{"formula": "PtRhY", "sg": "Imma", "xc": "MACE-MPA-0 (machine-learned potential)", "cell volume [Å³]": 223.6, "number of formula units Z": 4}
{"formula": "Al4As2PSb", "sg": "R3m", "xc": "MS0", "cell volume (hexagonal axes) [Å³]": 576.0, "number of atoms in the cell": 24}
{"formula": "LaSn", "sg": "Pnma", "xc": "r²SCAN", "cell volume [Å³]": 516.2, "number of formula units Z": 8}
{"formula": "Ag3In4", "sg": "Amm2", "xc": "r²SCAN", "cell volume [Å³]": 304.5, "number of atoms in the cell": 14}
{"formula": "AgRuO3", "sg": "R-3c", "xc": "PBE", "cell volume (hexagonal axes) [Å³]": 790.8, "number of atoms in the cell": 60}
{"formula": "1T-SnSe2", "sg": "P-3m1", "xc": "rev-vdW-DF2", "cell volume [Å³]": 78.79, "number of atoms in the cell": 3}
{"formula": "N8SiSn5", "sg": "Pm", "xc": "PBEsol", "cell volume [Å³]": 212.2, "number of formula units Z": 1}
{"formula": "Mn3AlC", "sg": "Pm-3m", "xc": "r²SCAN", "cell volume [Å³]": 62.00, "number of formula units Z": 1, "volume per atom [Å³]": 12.40}
{"formula": "C13H13NO2", "sg": "P-1", "xc": "r²SCAN+rVV10", "cell volume (Z = 2) [Å³]": 496.5}
{"formula": "Ag2MgSe4Sn", "sg": "I-4", "xc": "PET-OMat-S (machine-learned potential)", "cell volume [Å³]": 451.4, "number of formula units Z": 2, "volume per atom [Å³]": 28.21}
{"formula": "Bi2S2ICl", "sg": "Pmm2", "xc": "r²SCAN+D4", "cell volume [Å³]": 191.4, "number of atoms in the cell": 6}
{"formula": "ceria (cerium dioxide)", "sg": "Fm-3m", "xc": "SevenNet-0 (machine-learned potential)", "cell volume (12 atoms) [Å³]": 163.2}
{"formula": "FPS2", "sg": "Pnna", "xc": "r²SCAN+rVV10", "cell volume [Å³]": 337.9, "number of atoms in the cell": 16}
{"formula": "BaO9Pb2Zr3", "sg": "Amm2", "xc": "PET-OMAD-S (machine-learned potential)", "cell volume (30 atoms) [Å³]": 435.4}
{"formula": "CuNb3Rh4", "sg": "Pmma", "xc": "r²SCAN", "cell volume [Å³]": 238.7, "number of atoms in the cell": 16, "volume per atom [Å³]": 14.92}
{"formula": "PtSn4", "sg": "Ccce", "xc": "N12", "cell volume (Z = 4) [Å³]": 466.5, "volume per atom [Å³]": 23.32}
{"formula": "cubic zinc telluride", "xc": "SevenNet-0 (machine-learned potential)", "cell volume (8 atoms) [Å³]": 236.5}
{"formula": "MnMoVW", "sg": "F-43m", "xc": "MACE-MPA-0 (machine-learned potential)", "cell volume [Å³]": 227.4, "number of formula units Z": 4}
{"formula": "Se", "sg": "P3121", "xc": "PBEsol", "cell volume (3 atoms) [Å³]": 72.17}
{"formula": "I6K2PuRb", "sg": "R3", "xc": "r²SCAN+U", "cell volume (hexagonal axes, Z = 3) [Å³]": 1519}
{"formula": "AsHf8Ni4P3", "sg": "Cm", "xc": "HSE06", "cell volume [Å³]": 523.6, "number of formula units Z": 2, "volume per atom [Å³]": 16.36}
{"formula": "Cu3S3TaTe", "sg": "R3m", "xc": "r²SCAN", "cell volume (hexagonal axes) [Å³]": 528.7, "number of formula units Z": 3}
{"formula": "Pb4S2Se3Sn", "sg": "R-3m", "xc": "SevenNet-0 (machine-learned potential)", "cell volume (hexagonal axes, 30 atoms) [Å³]": 852.8}
{"formula": "BIn2Pt6", "sg": "Fm-3m", "xc": "r²SCAN", "cell volume [Å³]": 556.9, "number of atoms in the cell": 36}
{"formula": "CrMnTe2", "sg": "P-3m1", "xc": "SevenNet-l3i5 (machine-learned potential)", "cell volume (4 atoms) [Å³]": 90.55}
{"formula": "Ag5Pt", "sg": "P2/m", "xc": "MACE-MPA-0 (machine-learned potential)", "cell volume [Å³]": 104.8, "number of formula units Z": 1}
{"formula": "Al2LiRh", "sg": "Fm-3m", "xc": "LDA", "cell volume [Å³]": 209.9, "number of formula units Z": 4, "volume per atom [Å³]": 13.12}
{"formula": "Al3Co2Nb", "sg": "P4/mmm", "xc": "r²SCAN", "cell volume [Å³]": 78.05, "number of atoms in the cell": 6, "volume per atom [Å³]": 13.01}
{"formula": "AlGaS2Se", "sg": "Cm", "xc": "HSE06", "cell volume (Z = 2) [Å³]": 229.3, "volume per atom [Å³]": 22.93}
{"formula": "CdRu2Y3", "sg": "P4/mmm", "xc": "r²SCAN", "cell volume (6 atoms) [Å³]": 130.6}
{"formula": "AlCdZr4", "sg": "P-6m2", "xc": "PBE", "cell volume [Å³]": 129.7, "number of formula units Z": 1}
{"formula": "Cd4MgS3Te2", "sg": "Cm", "xc": "MACE-MPA-0 (machine-learned potential)", "cell volume [Å³]": 591.9, "number of atoms in the cell": 20}